First-principles data

With r2SCAN, we obtain for Sr3ZnON2 [P4/mmm] a dimensionless Fröhlich hole–phonon coupling constant of 2.39, a hole polaron stabilization energy of 114 meV, a polaron-renormalized hole effective mass of 1.6 m_0 and a mean LO phonon frequency ω$_{LO}$ of 46 meV.
Calculations on ordered Sr$_{0.8}$Ca$_{0.2}$S [I4/mmm] with r2SCAN+rVV10 and r2SCAN yield a dimensionless Fröhlich hole–phonon coupling constant of 2.43, a hole polaron stabilization energy of 92 meV, a polaron-renormalized hole effective mass of 1.5 m_0 and a mean LO phonon frequency ω$_{LO}$ of 37 meV.
With r2SCAN, we obtain for Ba2V2O7 [C2/m] a dimensionless Fröhlich hole–phonon coupling constant of 6.92 and a mean LO phonon frequency ω$_{LO}$ of 44 meV.
With r2SCAN+rVV10 and r2SCAN, we obtain for GaGeAsS [P3m1] a dimensionless Fröhlich hole–phonon coupling constant of 0.308, a hole polaron stabilization energy of 12 meV, a polaron-renormalized hole effective mass of 0.43 m_0 and a mean LO phonon frequency ω$_{LO}$ of 38 meV.